DFT results

## Mg₂ZnIn₈ in P4/mmm, no. 123
r²SCAN results
elastic constant (C11): 60.3 GPa
elastic constant (C12): 36.4 GPa
elastic constant (C13): 38.1 GPa
elastic constant (C33): 59.9 GPa
elastic constant (C44): 3.5 GPa
elastic constant (C66): 12.0 GPa

## C₁₄H₁₀ClP in P2₁, no. 4
HSE results
calculated least direct gap: 4.30 eV
calculated band gap with spin-orbit coupling: 4.30 eV

## Ti₂CAs in P6₃/mmc, no. 194
r²SCAN results
density: 5.72 g/cm³
energy above competing phases: 14 meV/atom
cohesive energy: 5.97 eV/atom
states at Fermi level: 0.64 per eV per atom

## V₁₃W₃ in Amm2, no. 38
r²SCAN results
permittivity at 633 nm (ε1): 2.9
permittivity at 633 nm (ε2): 23

## BaMg₂Sb₂ in P3̄m1, no. 164, p-type carriers
r2SCAN+SOC results
remark: The undoped crystal's own electrons and holes change the coefficient by 10 μV/K or more up to 10¹⁸ per cm³ at 900 K, and the second set's often at heavier doping and lower temperature too. Those values hang on the gap, and on giving electrons and holes the same relaxation time. r2SCAN usually makes a gap too narrow. HSE06 gives these bands a gap of 1.14 eV
highest power factor over relaxation time (with a coefficient of at least 100 microvolt per K, 900 K): 32 ×10¹⁰ W/(m K² s)

## Ga₀.₁₀₄In₀.₈₉₆Se in R3m, no. 160, random-alloy phase
r2SCAN+rVV10 results
mixing energy: 4.3 meV/atom
interaction parameter: 0.092 eV per shared site
density: 5.43 g/cm³
volume above Vegard's law: 0.0 %

## CoPt₃Mn₄ in C2/m, no. 12
HSE results
remark: not the ground state
density of states within about 0.2 eV of the Fermi level: 0.374 states/eV per atom
spin polarisation near the Fermi level: -34.53 %
largest spin moment on one atom: 4.190 μB

## RhIrO₄ in Cmmm, no. 65
r²SCAN results
largest spin moment within a sphere: 0.18 μB